DFT results

the RPA on the bulk modulus (on r²SCAN's orbitals) run on Hf2NiAl3 (space group R-3m) finished: RPA bulk modulus = 136.6 GPa